Simulation summary

- Ir$_{3}$Hf$_{5}$ (space group P6$_{1}$22): DFT (r2SCAN) N(E$_{F}$) including spin-orbit coupling 0.75 per eV per atom, spin-orbit-corrected cohesive energy E$_{coh}$ 7.04 eV/atom
- IrNi$_{2}$ScB (space group P4/mmm): DFT (r2SCAN) N(E$_{F}$) including spin-orbit coupling 0.35 per eV per atom, spin-orbit-corrected cohesive energy E$_{coh}$ 5.70 eV/atom
- HfPt9Ga2 (space group P4/mmm): DFT (r2SCAN) N(E$_{F}$) including spin-orbit coupling 0.53 per eV per atom
- Sn3SbSe6 (space group P21/m): r2SCAN+rVV10 N(E$_{F}$) including spin-orbit coupling 0.27 per eV per atom